Calculated properties

## C11b WSi2, (110)-oriented surface, top layer WSi2, then WSi2
r2SCAN results
shift of the outer W atoms toward the vacuum, relative to the slab midplane: -0.12 angstrom
shift of the outer Si atoms toward the vacuum, relative to the slab midplane: 0.03 angstrom

## HfCoSi [Pnma], (001)-oriented surface, top layer Hf, then Si
r2SCAN results
shift of the outer Hf atoms toward the vacuum, relative to the slab midplane: -0.23 angstrom

## NiMnP2O7 [C2], (20-1)-oriented surface, top layer O, then O, half a plane of NiMnP2O2 and O
r2SCAN+U results
shift of the outer O atoms toward the vacuum, relative to the slab midplane: -0.15 angstrom

## BaMg2Si2O7 [C2/c], (11-2)-oriented surface, top layer Ba (out of BaO), then Ba, O (out of BaO) and 4 O
r2SCAN results
shift of the outer Ba atoms toward the vacuum, relative to the slab midplane: -0.33 angstrom

## Sr5Pd2In [I4/mcm], (101)-oriented surface, top layer half a plane of Sr, then Sr and Pd
r2SCAN results
shift of the outer Sr atoms toward the vacuum, relative to the slab midplane: 0.11 angstrom

## LaRhSi3 [I4mm], (100)-oriented surface, top layer LaRhSi3, then LaRhSi3
r2SCAN results
shift of the outer La atoms toward the vacuum, relative to the slab midplane: -0.09 angstrom
shift of the outer Rh atoms toward the vacuum, relative to the slab midplane: -0.10 angstrom

## La2NiGa10 [I4/mmm], (101)-oriented surface, top layer Ga, then Ga, Ga, Ga and La
r2SCAN results
shift of the outer Ga atoms toward the vacuum, relative to the slab midplane: -0.21 angstrom

## Sr2GaSbO6 [Fm-3m], (111)-oriented surface, top layer half a plane of Ga, then SrO3
r2SCAN results
shift of the outer Ga atoms toward the vacuum, relative to the slab midplane: -0.60 angstrom

## Ba2NbWO6 [Fm-3m], (110) surface, ending in half a plane of O over Ba2NbWO2
r2SCAN+U results
shift of the outer O atoms toward the vacuum, relative to the slab midplane: -0.26 angstrom

## CaBi2O4 [C2/c], (10-1) surface, ending in O over O and Ca2Bi2
r2SCAN results
shift of the outer O atoms toward the vacuum, relative to the slab midplane: -0.10 angstrom

## columbite-type NiV2O6, (110)-oriented surface, top layer VO, then O
r2SCAN+U results
shift of the outer V atoms toward the vacuum, relative to the slab midplane: -0.87 angstrom
shift of the outer O atoms toward the vacuum, relative to the slab midplane: 0.06 angstrom

## CrBr2 [C2/m], (100)-oriented surface, top layer Br, then Cr
r2SCAN+U+rVV10 results
shift of the outer Br atoms toward the vacuum, relative to the slab midplane: 0.08 angstrom